DFT results

Formula  Method  Remark  Result
amorphous Sn49Al40In11 oxide  r2SCAN+rVV10  a learned potential made the glass; this method failed its lab check; its conductivities tend to be low  Allen–Feldman thermal conductivity κ_AF at T = 100 K 0.410 W/mK; Allen–Feldman thermal conductivity κ_AF at T = 150 K 0.579 W/mK; Allen–Feldman thermal conductivity κ_AF at T = 200 K 0.705 W/mK; Allen–Feldman thermal conductivity κ_AF at T = 250 K 0.797 W/mK; Allen–Feldman thermal conductivity κ_AF at T = 400 K 0.948 W/mK; Allen–Feldman thermal conductivity κ_AF at T = 500 K 0.995 W/mK
In₀.₆₆Al₀.₁₆Ga₀.₁₁Sn₀.₀₇Ox glass  r2SCAN+rVV10  a learned potential made the glass; this method failed its lab check; its conductivities tend to be low  Allen–Feldman thermal conductivity κ_AF at T = 100 K 0.409 W/mK; Allen–Feldman thermal conductivity κ_AF at T = 150 K 0.536 W/mK; Allen–Feldman thermal conductivity κ_AF at T = 200 K 0.625 W/mK; Allen–Feldman thermal conductivity κ_AF at T = 250 K 0.687 W/mK; Allen–Feldman thermal conductivity κ_AF at T = 400 K 0.783 W/mK; Allen–Feldman thermal conductivity κ_AF at T = 500 K 0.811 W/mK
Si-Al-Ca-O-N glass (cation ratio Si:Al:Ca = 65:30:5, N/(N+O) = 0.52)  r2SCAN+rVV10  a learned potential made the glass; this method failed its lab check; its conductivities tend to be low  Allen–Feldman thermal conductivity κ_AF at T = 600 K 1.52 W/mK
amorphous Ga14Se64Te22  r2SCAN+rVV10  a learned potential made the glass; this method failed its lab check; its conductivities tend to be low  Allen–Feldman thermal conductivity κ_AF at T = 100 K 0.136 W/mK; Allen–Feldman thermal conductivity κ_AF at T = 150 K 0.143 W/mK; Allen–Feldman thermal conductivity κ_AF at T = 200 K 0.145 W/mK; Allen–Feldman thermal conductivity κ_AF at T = 250 K 0.147 W/mK; Allen–Feldman thermal conductivity κ_AF at T = 400 K 0.148 W/mK; Allen–Feldman thermal conductivity κ_AF at T = 500 K 0.149 W/mK
Si–Te–S glass (46 at.% Si, 14 at.% Te and 40 at.% S)  r2SCAN+rVV10  a learned potential made the glass; this method failed its lab check; its conductivities tend to be low  Allen–Feldman thermal conductivity κ_AF at T = 600 K 0.225 W/mK
Ge–Sb–Te glass (23 at.% Ge, 42 at.% Sb and 35 at.% Te)  r2SCAN+rVV10  a learned potential made the glass; this method failed its lab check; its conductivities tend to be low  Allen–Feldman thermal conductivity κ_AF at T = 100 K 0.148 W/mK; Allen–Feldman thermal conductivity κ_AF at T = 150 K 0.154 W/mK; Allen–Feldman thermal conductivity κ_AF at T = 200 K 0.156 W/mK; Allen–Feldman thermal conductivity κ_AF at T = 250 K 0.157 W/mK; Allen–Feldman thermal conductivity κ_AF at T = 400 K 0.158 W/mK; Allen–Feldman thermal conductivity κ_AF at T = 500 K 0.158 W/mK
BNH glass (atomic ratio B:N:H = 40:29:31, density 2.009 g/cm³)  r2SCAN+rVV10  a learned potential made the glass; this method failed its lab check; its conductivities tend to be low  Allen–Feldman thermal conductivity κ_AF at T = 600 K 1.67 W/mK
Si₀.₇₄Al₀.₂₆Ox glass  r2SCAN+rVV10  a learned potential made the glass; the cells have voids; this method failed its lab check; its conductivities tend to be low  Allen–Feldman thermal conductivity κ_AF at T = 600 K 1.10 W/mK
gallium indium zinc oxide glass (Ga₀.₄₁In₀.₃₂Zn₀.₂₇O₁.₃₆₅)  r2SCAN+rVV10  a learned potential made the glass; this method failed its lab check; its conductivities tend to be low  Allen–Feldman thermal conductivity κ_AF at T = 100 K 0.445 W/mK; Allen–Feldman thermal conductivity κ_AF at T = 150 K 0.571 W/mK; Allen–Feldman thermal conductivity κ_AF at T = 200 K 0.655 W/mK; Allen–Feldman thermal conductivity κ_AF at T = 250 K 0.713 W/mK; Allen–Feldman thermal conductivity κ_AF at T = 400 K 0.801 W/mK; Allen–Feldman thermal conductivity κ_AF at T = 500 K 0.828 W/mK
Zr₀.₇₅Al₀.₁₅Ta₀.₁Ox glass  r2SCAN+rVV10  a learned potential made the glass; this method failed its lab check; its conductivities tend to be low  Allen–Feldman thermal conductivity κ_AF at T = 100 K 0.466 W/mK; Allen–Feldman thermal conductivity κ_AF at T = 150 K 0.669 W/mK; Allen–Feldman thermal conductivity κ_AF at T = 200 K 0.819 W/mK; Allen–Feldman thermal conductivity κ_AF at T = 250 K 0.926 W/mK; Allen–Feldman thermal conductivity κ_AF at T = 400 K 1.10 W/mK; Allen–Feldman thermal conductivity κ_AF at T = 500 K 1.15 W/mK
In–As–Se glass (9 at.% In, 40 at.% As and 51 at.% Se)  r2SCAN+rVV10  a learned potential made the glass; this method failed its lab check; its conductivities tend to be low  Allen–Feldman thermal conductivity κ_AF at T = 600 K 0.168 W/mK
amorphous Sb19Ge12Se69  r2SCAN+rVV10  a learned potential made the glass; this method failed its lab check; its conductivities tend to be low  Allen–Feldman thermal conductivity κ_AF at T = 600 K 0.147 W/mK
amorphous Sb22Te40Se38  r2SCAN+rVV10  a learned potential made the glass; this method failed its lab check; its conductivities tend to be low  Allen–Feldman thermal conductivity κ_AF at T = 100 K 0.146 W/mK; Allen–Feldman thermal conductivity κ_AF at T = 150 K 0.152 W/mK; Allen–Feldman thermal conductivity κ_AF at T = 200 K 0.155 W/mK; Allen–Feldman thermal conductivity κ_AF at T = 250 K 0.156 W/mK; Allen–Feldman thermal conductivity κ_AF at T = 400 K 0.157 W/mK; Allen–Feldman thermal conductivity κ_AF at T = 500 K 0.157 W/mK
amorphous Ge23Sb18Se41Te18  r2SCAN+rVV10  a learned potential made the glass; this method failed its lab check; its conductivities tend to be low  Allen–Feldman thermal conductivity κ_AF at T = 100 K 0.142 W/mK; Allen–Feldman thermal conductivity κ_AF at T = 150 K 0.150 W/mK; Allen–Feldman thermal conductivity κ_AF at T = 200 K 0.153 W/mK; Allen–Feldman thermal conductivity κ_AF at T = 250 K 0.154 W/mK; Allen–Feldman thermal conductivity κ_AF at T = 400 K 0.156 W/mK; Allen–Feldman thermal conductivity κ_AF at T = 500 K 0.156 W/mK
amorphous Si83La10Al7 oxynitride with 62% N  r2SCAN+rVV10  a learned potential made the glass; this method failed its lab check; its conductivities tend to be low  Allen–Feldman thermal conductivity κ_AF at T = 600 K 1.32 W/mK
Al-Si-O-N glass (cation ratio Al:Si = 74:26, N/(N+O) = 0.43)  r2SCAN+rVV10  a learned potential made the glass; this method failed its lab check; its conductivities tend to be low  Allen–Feldman thermal conductivity κ_AF at T = 600 K 1.72 W/mK
Si-Mg-O-N glass (cation ratio Si:Mg = 58:42, N/(N+O) = 0.26)  r2SCAN+rVV10  a learned potential made the glass; this method failed its lab check; its conductivities tend to be low  Allen–Feldman thermal conductivity κ_AF at T = 600 K 1.34 W/mK
amorphous Zn55In16Sn15Si14 oxide  r2SCAN+rVV10  a learned potential made the glass; this method failed its lab check; its conductivities tend to be low  Allen–Feldman thermal conductivity κ_AF at T = 600 K 0.799 W/mK
CH glass (atomic ratio C:H = 51:49, density 1.513 g/cm³)  r2SCAN+rVV10  a learned potential made the glass; this method failed its lab check; its conductivities tend to be low  Allen–Feldman thermal conductivity κ_AF at T = 600 K 0.904 W/mK
silicon-carbon glass (59 at.% Si and 41 at.% C, density 2.474 g/cm³)  r2SCAN+rVV10  a learned potential made the glass; this method failed its lab check; its conductivities tend to be low  Allen–Feldman thermal conductivity κ_AF at T = 100 K 0.429 W/mK; Allen–Feldman thermal conductivity κ_AF at T = 150 K 0.648 W/mK; Allen–Feldman thermal conductivity κ_AF at T = 200 K 0.794 W/mK; Allen–Feldman thermal conductivity κ_AF at T = 250 K 0.889 W/mK; Allen–Feldman thermal conductivity κ_AF at T = 400 K 1.03 W/mK; Allen–Feldman thermal conductivity κ_AF at T = 500 K 1.07 W/mK
Sn₀.₆₅In₀.₂₆Al₀.₀₉Ox glass  r2SCAN+rVV10  a learned potential made the glass; this method failed its lab check; its conductivities tend to be low  Allen–Feldman thermal conductivity κ_AF at T = 600 K 0.904 W/mK
CH glass (atomic ratio C:H = 58:42, density 1.477 g/cm³)  r2SCAN+rVV10  a learned potential made the glass; this method failed its lab check; its conductivities tend to be low  Allen–Feldman thermal conductivity κ_AF at T = 600 K 0.910 W/mK
Ge–Sb–Te glass (36 at.% Ge, 32 at.% Sb and 32 at.% Te)  r2SCAN+rVV10  a learned potential made the glass; this method failed its lab check; its conductivities tend to be low  Allen–Feldman thermal conductivity κ_AF at T = 100 K 0.149 W/mK; Allen–Feldman thermal conductivity κ_AF at T = 150 K 0.156 W/mK; Allen–Feldman thermal conductivity κ_AF at T = 200 K 0.158 W/mK; Allen–Feldman thermal conductivity κ_AF at T = 250 K 0.160 W/mK; Allen–Feldman thermal conductivity κ_AF at T = 400 K 0.161 W/mK; Allen–Feldman thermal conductivity κ_AF at T = 500 K 0.161 W/mK